First-principles data

According to PBEsol, harmonic, NdAl2Ge2 in P-3m1 has a highest phonon frequency calculated with PBEsol of 307 1/cm, a PBEsol frequency of the most unstable phonon mode (negative, or 0 if no mode is unstable) of 0 1/cm, a lowest Γ-point optical phonon frequency (PBEsol, negative if imaginary) of 105 1/cm, an average Ge vibrational frequency (PBEsol) of 162 1/cm, a PBEsol rms displacement of Ge along one axis at 298 K of 0.087 Å and a PBEsol rms displacement of Ge along one axis at 0 K of 0.0421 Å.